Calculated properties

Sc4SiSb (P21/m) | DFT-r2SCAN | Sb 5p orbital occupancy per atom: 4.0 | occupied Sb 5p band center relative to the Fermi level: -3.47 eV
NpH4I5 (No. 1) | DFT-HSE06 | computed smallest direct band-gap energy E_g,dir: 1.75 eV
Nb3Al (P42/n), (101) surface | DFT-r2SCAN | surface formation energy: 2.1 J m-2
Ag5GaAl2 (No. 55) | DFT-r2SCAN | hyperbolic bandwidth: 0.00 eV | average interband dielectric loss factor ε″ over the 800–2500 nm band: 41
GeO (No. 29), Ge_i | r²SCAN+rVV10 with HSE06 band edges | (0/2+) defect level above the top of the valence band: 0.66 eV | (0/2+) defect level below the bottom of the conduction band: 2.05 eV | (−/0) defect level above the top of the valence band: 1.79 eV | (−/0) defect level below the bottom of the conduction band: 0.92 eV | (2−/−) defect level above the top of the valence band: 1.97 eV | (2−/−) defect level below the bottom of the conduction band: 0.74 eV
Sr7CaPt2O12 (R32) | DFT-r2SCAN | Fröhlich α (holes): 3.67 | hole polaron stabilization energy: 185 meV | polaron mass for holes: 3.9 m_0 | average LO phonon energy: 48 meV
melt-quenched amorphous Se0.5Ge0.33Ga0.17 | r²SCAN+rVV10 (remark: a learned potential made the glass) | dens.: 4.897 g/cm^3 | tensile modulus: 40.534 GPa | average coordination number: 3.187 | average bond distance: 2.487 Å | formation energy E_f: -0.290 eV per atom
Bi2STeCl2 (No. 156) | DFT (LDA) | B_0: 27 GPa
LiSbF6 (No. 148), (0001) facet, terminated by half a plane of Li, with 3 F beneath, from the bulk band edges | DFT-r2SCAN | CBM depth below vacuum: 3.6 eV
YAcCr2O8 (F222) | r²SCAN+U | absolute value of the spin moment μ_S at the Cr site (SOC included): 0.78 μ_B | total m_s (with SOC): 2.00 μB per formula unit
ordered In0.5Ga0.5S0.5Se0.5 (No. 8), -1.5% biaxial strain in the (001) plane | MN15 | computed minimum direct energy gap: 3.824 eV
C28H28CuN14 (No. 2) | r²SCAN+rVV10 | elastic shear modulus: 6.6 GPa | tensile modulus: 17.4 GPa | Poisson's ratio (μ): 0.32 | crystallographic density D_x: 1.57 g/cm^3 | modulus of hydrostatic compression: 15.6 GPa | elastic anisotropy index Aᵁ: 2.9
Sr3Y2UP6 (No. 12) | r²SCAN + SOC | r2SCAN band gap with spin-orbit coupling: 0.75 eV
WMo2O8 (P-3m1), +3% biaxial strain in the (001) plane | DFT-HSE06 | computed band gap: 0.0 eV
Sc5IrAg4 (No. 123) | DFT-r2SCAN | interband ε_2 at 3 eV: 7.9 | interband ε_2 at 5 eV: 6.9
Ti4SnSiC2 (P-6m2), -1% uniaxial strain along [11-20] | v2-sregTM | electronic density of states near the Fermi level (within about 0.2 eV): 0.407 states/eV per atom
InWO4 (No. 62) | DFT-r2SCAN | crystallographic density D_x: 6.00 g/cm^3 | formation energy ΔE_cp relative to the most competing phases: 47 meV atom⁻¹ | atomisation energy per atom: 5.66 eV per atom
V2B (No. 140) | DFT-r2SCAN | elastic shear modulus: 208 GPa | tensile modulus: 490 GPa
Sc2TiB6 (No. 191) | DFT-r2SCAN (remark: metallic, and in good metals electrons carry most of the heat) | Wiedemann–Franz electronic thermal conductivity at room temperature: 66 W/(m·K) | ratio of bulk to shear moduli (K/G): 0.96 | longitudinal elastic wave velocity (v_l): 11.4 km/s | sound velocity v_T (shear mode): 7.54 km/s | average elastic wave velocity v_m: 8.25 km/s | Debye temperature (Θ_D): 1160 K | κ_L,min: 3.3 W/(m·K)
BiOI (No. 156) | DFT-HSE06 | computed smallest direct band-gap energy E_g,dir: 2.74 eV | computed band gap in the presence of spin-orbit coupling: 1.05 eV [experimental value: BiOI (P4/nmm): smallest direct gap 1.94 eV (298 K, optical absorption), band gap 1.76 eV]
Zn3Te2Se (No. 9), Sb_Te | r²SCAN+rVV10, against HSE06's band edges | min(E_T − E_V, E_C − E_T) for the deepest defect level: 0.56 eV | defect acceptor level above the valence band edge: 0.56 eV
NH4Al6(C3H6ON5)F20·H2O (No. 1), gap: G0W0 | the Bethe-Salpeter equation (on r²SCAN's bands, from G0W0's gap) | computed first bright exciton energy (based on the G0W0 gap): 5.85 eV
VNi9In2 (No. 123) | DFT-r2SCAN | resistivity–mean free path product along the worst axis: 27.3 ×10⁻¹⁶ Ω m² | transport spin polarization P_t: 6 %
Y3PdCu2 (No. 123) | DFT-r2SCAN | resistivity–mean free path product along the worst axis: 15.4 ×10⁻¹⁶ Ω m²